amorphous Si65La30B5 oxynitride with 15% N | r2SCAN+rVV10 (remark: a learned potential made the glass) | clamped-ion relative permittivity: 3.18 | static dielectric constant ε0: 10.8